## Pd4Cu [Fmmm]
PBEsol results
conventional cell volume (Z = 4): 278.8 Å³

## Pb2CoReO6 [I4/m]
SevenNet-0 (machine-learned potential) results
conventional cell volume (Z = 2): 259.8 Å³

## PtRhTa [P63/mmc, #194]
PET-OMat-S (machine-learned potential) results
conventional cell volume (Z = 2): 96.31 Å³
volume per atom: 16.05 Å³

## Al5Ba2RbSi3O16 [P1, #1]
r2SCAN results
conventional cell volume (Z = 1): 409.3 Å³
volume per atom: 15.16 Å³

## VKCs2I6 [Fm-3m, #225]
PBEsol results
conventional cell volume (40 atoms): 1726 Å³

## NiCoRu4Ta2 [P4/mmm, #123]
SevenNet-0 (machine-learned potential) results
conventional cell volume (Z = 1): 112.8 Å³

## Ba11AlSb3As6 [Iba2]
r2SCAN results
conventional cell volume (84 atoms): 3090 Å³

## Al3PuB4O12 [C2, #5]
r2SCAN results
conventional cell volume: 368.0 Å³
number of atoms in the cell: 40
volume per atom: 9.200 Å³

## Ga2AlZn3Ir6 [Immm, #71]
SevenNet-l3i5 (machine-learned potential) results
conventional cell volume: 336.0 Å³
number of formula units Z: 2

## CuAl2 (copper dialuminide) [P-3m1, #164]
r2SCAN results
conventional cell volume: 42.85 Å³
number of formula units Z: 1
volume per atom: 14.28 Å³

## HfPo [Fm-3m]
PBEsol+SOC results
conventional cell volume (Z = 4): 211.8 Å³

## Fe6CdAg4Cs2F26 [Cm, #8]
r2SCAN results
conventional cell volume: 1194 Å³
number of formula units Z: 2

## Hg2AgBSe2S2 [Pmn21, #31]
PBEsol results
conventional cell volume (16 atoms): 348.3 Å³

## LiZr [Pm-3m, #221]
r2SCAN results
conventional cell volume: 38.08 Å³
number of formula units Z: 1

## AuNb7 [P4/mmm, #123]
GFN1-xTB (tight binding) results
conventional cell volume (8 atoms): 143.2 Å³
volume per atom: 17.90 Å³

## La2Pt3Ge5 [P4/nmm]
r2SCAN results
conventional cell volume: 398.2 Å³
number of atoms in the cell: 20

## Zn4GaAl7 [P-3m1]
r2SCAN results
conventional cell volume: 186.8 Å³
number of formula units Z: 1
volume per atom: 15.57 Å³

## monoclinic ZrO2 [P21/c]
rigid-ion Morse (force field) results
conventional cell volume: 141.6 Å³
number of formula units Z: 4

## rhombohedral LAO
MACE-MPA-0+D3(BJ) (machine-learned potential) results
conventional cell volume (hexagonal axes): 328.3 Å³
number of atoms in the cell: 30
volume per atom: 10.94 Å³

## Zr2PbBaO6 [Pmm2, #25]
MACE-MPA-0 (machine-learned potential) results
conventional cell volume (10 atoms): 153.5 Å³

## Al4PAs2Sb [P3m1, #156]
r2SCAN results
conventional cell volume: 190.3 Å³
number of atoms in the cell: 8

## SrHCl (strontium hydride chloride) [P4/nmm, #129]
PET-OMAD-S (machine-learned potential) results
conventional cell volume (Z = 2): 112.6 Å³

## pseudobrookite magnesium dititanate
revTPSS results
conventional cell volume: 367.4 Å³
number of atoms in the cell: 32
volume per atom: 11.48 Å³

## W5Ta3 [Pmmm, #47]
LDA results
conventional cell volume (8 atoms): 128.4 Å³

## Sn2Ag3Ni3 [P-6m2, #187]
AM05 results
conventional cell volume: 121.8 Å³
number of atoms in the cell: 8

## TiSb4 [Ibam]
rVV10 results
conventional cell volume (20 atoms): 533.2 Å³

## CaLa2Mg [P4mm]
PBEsol results
conventional cell volume (Z = 1): 131.7 Å³

## TlGaO2 [Ima2]
r2SCAN results
conventional cell volume (Z = 4): 251.2 Å³

## CrKN2 [R32, #155]
r2SCAN results
conventional cell volume (hexagonal axes, Z = 6): 369.1 Å³
volume per atom: 15.38 Å³

## NbCs2O3F [Cm, #8]
r2SCAN results
conventional cell volume: 262.8 Å³
number of atoms in the cell: 14

## PdSO4 [C2/c]
r²SCAN+U results
conventional cell volume (24 atoms): 340.8 Å³

## BiAlCsH [P3m1, #156]
r2SCAN results
conventional cell volume: 121.8 Å³
number of formula units Z: 1
volume per atom: 30.45 Å³